Simulation summary

Sn₃Te₅Se (R3) by rVV10 → volume of the unit cell (hexagonal axes) 857.0 Å³, number of atoms in the cell 27
Ag₂InGa₄ intermetallic (C2/m) by PET-MAD-S 1.6 (machine-learned potential) → unit cell volume (Z = 2) 270.9 Å³, volume per atom 19.35 Å³
Hf3Ge2 (P63/mmc) by DFT (PBE) → cell volume V 226.2 Å³, number of atoms in the cell 10
CrSiSe3 (R-3) by r2SCAN+rVV10 → unit cell volume (hexagonal axes) 661.8 Å³, number of formula units Z 6, volume per atom 22.06 Å³
HgIn2Se4 (I-4) by HSE06+D3 → cell volume 384.9 Å³, number of atoms in the cell 14
tantalum niobium phosphide TaNb₂P₃ (I4/mmm) by DFT (r2SCAN) → volume of the conventional unit cell 194.4 Å³, number of formula units Z 2
Li₂CdGeS₃Te (Cm) by hybrid DFT (HSE06) → unit cell volume 373.5 Å³, number of atoms in the cell 16
CaZn₂SeO₆ (R3) by DFT (r2SCAN) → conventional cell volume (hexagonal axes, 30 atoms) 330.3 Å³, volume per atom 11.01 Å³
B2 ScRu (Pm3̄m) by vdW-DF2 → unit cell volume 35.14 Å³, number of atoms in the cell 2, volume per atom 17.57 Å³
Y2CrO6 (I-42m) by r2SCAN+U → conventional cell volume (18 atoms) 243.4 Å³
TaGe (I41md) by HSE12s → volume of the unit cell 141.7 Å³, number of formula units Z 4
SnSi3Ge4 (P3m1) by MACE-MPA-0 (machine-learned potential) → cell volume V 376.4 Å³, number of formula units Z 2
ScZrPtPd (F-43m) by DFT (r2SCAN) → cell volume (16 atoms) 291.5 Å³
CaScHg2 (Fm-3m) by DFT (r2SCAN) → volume of the conventional unit cell 377.6 Å³, number of formula units Z 4
HfGeTe (P4/nmm) by r2SCAN+rVV10 → volume of the conventional unit cell 126.8 Å³, number of formula units Z 2, volume per atom 21.14 Å³
C₅H₄N₂O₂ (P2₁/m) by PET-OMAD-S+D3(BJ) (machine-learned potential) → unit-cell volume 244.0 Å³, number of atoms in the cell 26
scandium aluminum nitride Sc₃AlN₄ (P6̄m2) by DFT (PBEsol) → volume of the unit cell (8 atoms) 99.47 Å³, volume per atom 12.43 Å³
vanadium silicide VSi (Pnma) by DFT (PBEsol) → unit cell volume (8 atoms) 102.8 Å³
Na₂LaTi₂RuO₉ (P3̄c1) by r2SCAN+U → volume of the unit cell 341.4 Å³, number of formula units Z 2, volume per atom 11.38 Å³
FeVCl2F4 (P42nm) by r2SCAN+U → unit-cell volume 241.0 Å³, number of atoms in the cell 16, volume per atom 15.06 Å³
ZrZnGe (Pnma) by DFT (r2SCAN) → unit cell volume 205.0 Å³, number of atoms in the cell 12
Ba2SiS4 (P21/m) by DFT (PBE) → volume of the unit cell 406.8 Å³, number of formula units Z 2
tungsten iron silicide WFeSi (F4̄3m) by DFT (r2SCAN) → unit cell volume (Z = 4) 167.0 Å³
U5Ge4 (P63/mcm) by DFT (r2SCAN) → cell volume 416.3 Å³, number of formula units Z 2, volume per atom 23.13 Å³